1. BaLi$_{2}$GeTe$_{4}$ (space group I$\bar{4}$2m): r2SCAN+rVV10 splitting of the top two valence bands 0.47 eV